Crystal; Space group; Case; Method; Ir isomer shift δ (vs. Ir metal) [mm/s]
monoclinic Sr2FeIrO6 (strontium iron iridium oxide); P21/c; 193Ir Mössbauer parameters; r2SCAN; -0.06
monoclinic intermetallic Y4Mg3Ir2; P2/m; 193Ir Mössbauer parameters; r2SCAN; 2.23
monoclinic NiCo2IrSe8 (nickel cobalt iridium selenide); P2/m; 193Ir Mössbauer parameters; r2SCAN; -0.89
monoclinic intermetallic IrPd2Ga8; C2/m; 193Ir Mössbauer parameters; r2SCAN; 0.14
PtIrSe4; P2/m; 193Ir Mössbauer spectrum; r2SCAN+rVV10; -0.44
orthorhombic intermetallic TaIrCu; Imm2; 193Ir Mössbauer parameters; r2SCAN; 0.81
Zr4IrAl; I422; 193Ir Mössbauer spectrum; r2SCAN; 2.19
tetragonal NpIrAl4Si2 (neptunium iridium aluminum silicide); P4/mmm; 193Ir Mössbauer parameters; r2SCAN; 1.03
WCrRhIr; Pmmm; 193Ir Mössbauer spectrum; r2SCAN; 1.25
orthorhombic intermetallic VRhIr2; Cmcm; 193Ir Mössbauer parameters; r2SCAN; 0.91
orthorhombic intermetallic NiIrSn2; Pmma; 193Ir Mössbauer parameters; r2SCAN; -0.10
hexagonal Y3IrAl3GeSi; P-6; 193Ir Mössbauer parameters; r2SCAN; 0.75
tetragonal intermetallic YIrIn4Ga; P4/mmm; 193Ir Mössbauer parameters; r2SCAN; -0.68
monoclinic IrI4 (iridium iodide); C2/m; 193Ir Mössbauer parameters; r2SCAN+rVV10; -1.45
LaIrSi; P63/mmc; 193Ir Mössbauer spectrum; r2SCAN; 1.39
orthorhombic intermetallic NiIr2; Immm; 193Ir Mössbauer parameters; r2SCAN; 0.53
YIr2Ga2; I4/mmm; 193Ir Mössbauer spectrum; r2SCAN; -0.36
SrLaIr4Ge4; P4/mmm; 193Ir Mössbauer spectrum; r2SCAN; -0.69
trigonal FeGaIrO6 (iron gallium iridium oxide); P-31c; 193Ir Mössbauer parameters; r2SCAN; 0.74
tetragonal intermetallic Y4IrZn3; P4/mmm; 193Ir Mössbauer parameters; r2SCAN; 1.64
rhombohedral intermetallic Zr3Co8Ir; R3m; 193Ir Mössbauer parameters; r2SCAN; 0.32
monoclinic CuFeIrO6 (copper iron iridium oxide); C2/c; 193Ir Mössbauer parameters; r2SCAN; 0.65
SrCrIrO6; P312; 193Ir Mössbauer spectrum; r2SCAN; 0.64
hexagonal intermetallic Zr3Ir2AuZn3; P-62m; 193Ir Mössbauer parameters; r2SCAN; 1.70